Bi2SeS2 in R3m by HSE -> computed electronic band gap 1.07 eV
cadmium silicon phosphide in I-42d by AM05 -> longitudinal acoustic velocity (v_L) 5.82 km/s, transverse acoustic velocity 3.20 km/s, Debye temperature (Θ_D) 382 K; vs observed: Debye temperature = 282 K (chalcopyrite)